Calculated properties

According to HISS, a neutral ruthenium vacancy defect (Vac_Ru) (site 2 of 2) in Ru2Ni3CuAl6 (P4mm) (periodic cell with 48 atoms) has an average DOS within approximately ±0.4 eV of the Fermi level of 0.225 states/eV per atom.

At the DFT-PBEsol level, Y6Ru4ZnCd (P4/mmm) ((1,1) superlattice) (remark: doubtful: differences from other cells or methods may come from unequal k-meshes, smearings or other settings) shows an average DOS within approximately ±0.4 eV of the Fermi level of 0.628 states/eV per atom.

According to HSE06+D3(BJ), Pt4S5Te3 (Pm) (applied [100]–[010] shear of +3%) has an average DOS within approximately ±0.4 eV of the Fermi level of 0.140 states/eV per atom.

According to DFT-r2SCAN, Ta5Nb3C8 (R-3m) has an average DOS within approximately ±0.4 eV of the Fermi level of 0.326 states/eV per atom.

According to HSE06+D3(BJ), an arsenic atom occupying a tellurium lattice site (As_Te) (next to 3 Hf) in Hf2TaSe4Te2 (P3m1) (1 out of 8) has an average DOS within approximately ±0.4 eV of the Fermi level of 0.264 states/eV per atom.

According to DFT-HSE06, AgCu2 (Cmcm) has an average DOS within approximately ±0.4 eV of the Fermi level of 0.237 states/eV per atom.

According to r2SCAN+rVV10, Fe3Pt (Pm-3n) has an average DOS within approximately ±0.4 eV of the Fermi level of 0.498 states/eV per atom, a spin polarization near the Fermi level of -46.94 % and a largest on-site spin moment of 3.066 μ_B. In experiments on Fe3Pt (ordered fcc, Pm-3m), the ordered moment is 2.7 μB (for Fe).

According to r2SCAN+rVV10, V2Re2STe7 (P3m1) has an average DOS within approximately ±0.4 eV of the Fermi level of 0.450 states/eV per atom, a spin polarization near the Fermi level of 57.17 % and a largest on-site spin moment of 1.377 μ_B.

According to DFT-PBEsol, Co4Ni2Al9 (R3) has an average DOS within approximately ±0.4 eV of the Fermi level of 0.629 states/eV per atom and a Co2Al3–Ni2Al3 mixing energy (P-3m1 endmembers as reference) of -3.065 meV/atom.

At the mBEEF level, In8Pb3 (C2/m) (remark: doubtful: the k-mesh, or the interpolation on it, may be too coarse) shows an average DOS within approximately ±0.4 eV of the Fermi level of 0.416 states/eV per atom.

According to WC, Hf2Zn (I4/mmm) has an average DOS within approximately ±0.4 eV of the Fermi level of 0.737 states/eV per atom.

According to optB88-vdW, Sc8C3NS3 (R-3m) has an average DOS within approximately ±0.4 eV of the Fermi level of 0.344 states/eV per atom.

According to BEEF-vdW, Au2Zn3Cu3 (Pmmn) ((2,2) superlattice) has an average DOS within approximately ±0.4 eV of the Fermi level of 0.296 states/eV per atom.

At the DFT-HSE06 level, Ca2Ta3O8 (C2/m) shows an average DOS within approximately ±0.4 eV of the Fermi level of 0.132 states/eV per atom.

According to DFT (LDA), Au4Ag2Cd3 (C2/m) has an average DOS within approximately ±0.4 eV of the Fermi level of 0.272 states/eV per atom.

According to DFT-PBEsol, Hf2Ni4ZnGa (P312) has an average DOS within approximately ±0.4 eV of the Fermi level of 0.594 states/eV per atom and an energy relative to the ordered P-3m1 structure of 0.028 meV/atom.

According to DFT-PBEsol, La2Rh4Ge3Si (P-4m2) has an average DOS within approximately ±0.4 eV of the Fermi level of 0.611 states/eV per atom.

According to optB88-vdW, a lutetium atom occupying an yttrium lattice site (Lu_Y) (next to 2 Sb, 1 Sn and 3 Te) in Y8SnSb3Te4 (R-3m) (doped with 12.5% lutetium) has an average DOS within approximately ±0.4 eV of the Fermi level of 0.364 states/eV per atom.

According to DFT-HSE06, a silicon atom occupying a niobium lattice site (Si_Nb) in anti-NiAs-type NbN (1 out of 18) has an average DOS within approximately ±0.4 eV of the Fermi level of 0.172 states/eV per atom.

At the DFT-r2SCAN level, MnRuRhGa (R3m) (at a pressure of 12 GPa) shows an average DOS within approximately ±0.4 eV of the Fermi level of 0.488 states/eV per atom and a largest on-site spin moment of 3.495 μ_B.

According to r2SCAN-L, CoNiSi (Pnma) has an average DOS within approximately ±0.4 eV of the Fermi level of 0.800 states/eV per atom.

According to revTPSS, Sc6SiGeS4 (Pmmm) ((1,1) superlattice) has an average DOS within approximately ±0.4 eV of the Fermi level of 0.317 states/eV per atom.

According to DFT-HSE06, a neutral Zn vacancy (4-fold site) in Sr2Au4AgZn3 (P-4m2) (30-atom cell) has an average DOS within approximately ±0.4 eV of the Fermi level of 0.324 states/eV per atom.

According to DFT-PBEsol, the neutral nitrogen interstitial (N_i) in Mg2FeO4 (I4_1/amd) (periodic cell with 28 atoms) has an average DOS within approximately ±0.4 eV of the Fermi level of 0.333 states/eV per atom, a spin polarization near the Fermi level of 37.41 %, a total spin moment ms of the cell of 17.47 μ_B and a largest on-site spin moment of 3.548 μ_B.